Calculated properties

r²SCAN gives Mg8Au2Ge in Immm a colour CIELAB (L*) of 84, a colour CIELAB (a*) of -3, a colour CIELAB (b*) of -3 and a colour CIELAB (C*) of 4.